{"formula": "C4H10Hg2O6P2", "sg": "P21/c", "xc": "r2SCAN+rVV10", "m_e* along b [m_0]": 1.8, "electron effective mass along the c axis [m_0]": 2.0, "electron effective mass perpendicular to the bc plane [m_0]": 9.2}
{"formula": "Mn3GeN", "sg": "Pm-3m", "xc": "r2SCAN meta-GGA", "Re(ε) at 633 nm": -0.17, "absorptive part ε_2 of the complex permittivity for 633 nm light": 19}
{"formula": "ZnPdLa2As2O2", "sg": "P-4m2", "case": "Sn at the As position (SnAs), 1 out of 8", "xc": "GGA-PBEsol", "DOS within ~0.4 eV of E_F [states/eV per atom]": 0.335}
{"formula": "As2S2Se", "sg": "R-3m", "case": "-0.75% biaxial strain in the (0001) plane", "xc": "rev-vdW-DF2", "ΔE vs. the undeformed cell [meV per atom]": 1.019, "mean in-plane stress (negative in compression) [GPa]": -0.998}
{"formula": "Pd7ZrSb2", "sg": "I4/mmm", "xc": "r2SCAN meta-GGA", "imaginary part of the interband dielectric function at 3 eV": 12, "imaginary part of the interband dielectric function at 5 eV": 7.2}
{"formula": "SnCd2SiAs4", "sg": "I-4", "case": "Si antisite on the Sn site (SiSn), at the defect's most favorable μ limit", "xc": "r2SCAN+rVV10 with HSE06 band edges", "energy of formation for net charge 0 with the electron chemical potential at the VBM [eV]": 0.13}
{"formula": "Hf2InK2O2N3", "sg": "R-3m", "xc": "HSE06 hybrid DFT", "magnetization M [Bohr magnetons per atom]": 0.0}
{"formula": "rock-salt strontium monotelluride", "sg": "Fm-3m", "xc": "HSE06 with spin-orbit coupling where it matters, over all directions", "m_e* [m_0]": 0.35}
{"formula": "cadmium(II) selenide (CdSe)", "sg": "P63mc", "case": "(11-20) slab, CdSe-terminated, with CdSe beneath, from the bulk band edges", "measured": "CdSe (wurtzite, P63mc): surface electron affinity 4.95 eV (300 K)", "xc": "HSE06 hybrid DFT", "surface electron affinity χ [eV]": 4.7}
{"formula": "HgCu2SiS2Te2", "sg": "Fmm2", "xc": "PET-MAD-S 1.6 (machine-learned potential)", "E_f [eV/atom]": -0.3}
{"formula": "Ti5Si3/Si(100), with interfacial Pt", "xc": "r2SCAN with HSE06 band edges", "remark": "this method failed its lab check", "n-type SBH [eV]": 0.54, "p-type SBH [eV]": 0.58}
{"formula": "CuLuEuS3", "sg": "Cmcm", "xc": "r2SCAN meta-GGA", "principal component of the electric field gradient at the europium site [×10²¹ V/m²]": 4.96, "η of the EFG at Eu": 0.97, "unsigned quadrupole coupling constant (QCC) of Eu [MHz]": 108, "highest Eu NQR frequency [MHz]": 28.8, "principal component of the electric field gradient at the lutetium site [×10²¹ V/m²]": -2.79, "η of the EFG at Lu": 0.82}
{"formula": "SnPd9V2", "sg": "P4/mmm", "xc": "r2SCAN meta-GGA", "ρλ figure of merit along the worst transport axis [×10⁻¹⁶ Ω m²]": 103}
{"formula": "Ru2AlGe", "sg": "P4/mmm", "xc": "r2SCAN meta-GGA", "Re(ε) at 633 nm": 6.3, "absorptive part ε_2 of the complex permittivity for 633 nm light": 6.2}
{"formula": "CrF5", "sg": "P21", "xc": "r2SCAN+U+rVV10", "dE_g/dP [meV/GPa]": -35.5, "calculated bandgap volume deformation potential α_V [eV]": 0.51, "calculated change in the smallest direct energy gap per unit volumetric strain [eV]": 0.49, "logarithmic volume derivative of the magnetic moment": 0.00, "bulk modulus −V(∂P/∂V) [GPa]": 14.3}
{"formula": "MnPb2O4", "sg": "P-421c", "xc": "r2SCAN0", "calculated bandgap energy [eV]": 3.4}
{"formula": "cadmium tetraphosphide (CdP4)", "sg": "P21/c", "xc": "r2SCAN meta-GGA", "average Bader volume per Cd atom [Å3]": 18.7, "average Bader volume per P atom [Å3]": 21.2}
{"formula": "AcO2H2Br", "sg": "P21/m", "xc": "r2SCAN shifted to the HSE06 gap", "threshold energy for direct absorption of 1 per micrometer [eV]": 5.81, "calculated absorption onset energy minus bandgap [eV]": 0.04, "threshold energy for direct absorption of 10 per micrometer [eV]": 6.67, "linear absorption coefficient (direct transitions, 589 nm) [per μm]": 0.00, "maximum theoretical PV efficiency for a 0.5-micrometer-thick absorber (direct absorption only) [%]": 0.0}
{"formula": "Fr3B12H12I", "sg": "R-3m", "xc": "r2SCAN meta-GGA", "electron DOS mass m_de [m_0]": 0.40, "effective density of states for electrons at T = 300 K [per cm³]": 6.3e+18, "E_CB2 − E_CB1 [eV]": 0.72, "effective mass (holes) [m_0]": 1.4, "DOS effective mass m*_DOS (holes) [m_0]": 11, "hole effective density of states (Nv) at 300 K [per cm³]": 9.3e+20}
{"formula": "HgKRbSb", "sg": "P63mc", "xc": "r2SCAN meta-GGA", "V/N [A^3/atom]": 39}
{"formula": "film of fcc Pt(100) on fcc Ni(100), coincidence cell 4", "xc": "r2SCAN+rVV10", "work of separation per unit area [J/m2]": 4.86, "minimum interfacial distance [Å]": 2.47, "work function difference (Pt minus Ni) [eV]": 0.792}
{"formula": "wurtzite InAs", "sg": "P63mc", "case": "-4.5% biaxial strain in the (0001) plane", "xc": "GGA-PBEsol", "ΔE vs. the undeformed cell [meV per atom]": 45.26, "mean in-plane stress (negative in compression) [GPa]": -6.003}
{"formula": "Ru2AsP3", "sg": "Pm", "xc": "r2SCAN meta-GGA", "elastic constant C11 [GPa]": 389, "elastic constant C12 [GPa]": 124, "elastic constant C13 [GPa]": 115, "elastic constant C22 [GPa]": 310, "elastic constant C23 [GPa]": 44.5, "elastic constant C33 [GPa]": 469}
{"formula": "indium(I) tetrafluoroborate (InBF4)", "sg": "I-42m", "xc": "GGA-PBEsol", "m_e* [m_0]": 0.74}